DFT (LDA) gives BaPtIrGe2 [I-4m2] a unit cell volume (Z = 2) of 207.0 Å³.
DFT (r2SCAN) predicts that C4 K3 N4 O2 Re1 [P-1, triclinic] has a unit cell volume (14 atoms) of 268.1 Å³.
DFT (PBEsol) gives CdS [Cmc21] a unit cell volume of 198.9 Å³ and a number of atoms in the cell of 8.
MACE-MPA-0+D3(BJ) (machine-learned potential) gives PbSi2N4 [Imma] a unit cell volume (Z = 4) of 295.5 Å³.